Calculated properties

Calculations on cubic Al1 Co4 Ir1 in F-43m with r²SCAN yield a unit-cell volume (24 atoms) of 288.2 Å³ and a volume per atom of 12.01 Å³.
Calculations on cubic Co2 Li1 Si1 in Fm-3m with r²SCAN yield a unit cell volume (16 atoms) of 158.2 Å³.
With r²SCAN+rVV10, we obtain for La7NBr12 in R-3 a unit cell volume (hexagonal axes, 60 atoms) of 1908 Å³.
Calculations on tetragonal As2 Fe2 Li1 Na1 in P4mm with PBEsol yield a unit-cell volume of 96.40 Å³, a number of formula units Z of 1 and a volume per atom of 16.07 Å³.
Calculations on triclinic C3 Na2 O6 in P-1 with PBE0 yield a volume of the conventional unit cell of 140.8 Å³, a number of atoms in the cell of 11 and a volume per atom of 12.80 Å³.
Calculations on monoclinic Ca1 S2 Se3 Sr4 in Cm with PBEsol yield a volume of the unit cell of 552.6 Å³, a number of formula units Z of 2 and a volume per atom of 27.63 Å³.
Calculations on hexagonal I3 Li1 in P-62c with r²SCAN+D4 yield a volume of the unit cell of 304.4 Å³ and a number of formula units Z of 2.
With PET-OMat-S (machine-learned potential), we obtain for orthorhombic Hf1 Rh5 in Cmmm a volume of the unit cell of 179.5 Å³ and a number of formula units Z of 2.
Calculations on LaAlF6 in Fm-3m with TM yield a unit cell volume of 565.5 Å³ and a number of formula units Z of 4.
Calculations on orthorhombic Na2 Se4 Sn1 Zn1 in Fmm2 with PBEsol yield a cell volume V (Z = 12) of 2228 Å³ and a volume per atom of 23.20 Å³.
Calculations on triclinic Cs4 N12 Zr9 in P-1 with r²SCAN+rVV10 yield a cell volume V of 720.2 Å³ and a number of formula units Z of 1.
With PBEsol, we obtain for Pd2Ni2In2BiSb in Pm a conventional cell volume (Z = 1) of 151.1 Å³.
With rigid-ion Morse (force field), we obtain for alpha-quartz GeO2 in P3221 a unit cell volume (9 atoms) of 149.6 Å³.
Calculations on trigonal Ag2 Au2 Sn1 in P3m1 with PBEsol yield a unit-cell volume (Z = 1) of 100.7 Å³.
Calculations on orthorhombic C2 Cu1 V5 in Immm with HSE06 yield a unit cell volume of 175.6 Å³, a number of formula units Z of 2 and a volume per atom of 10.98 Å³.
Calculations on trigonal Mo1 S6 Se2 W3 in P3m1 with GFN1-xTB (tight binding) yield a unit-cell volume of 210.3 Å³ and a number of formula units Z of 1.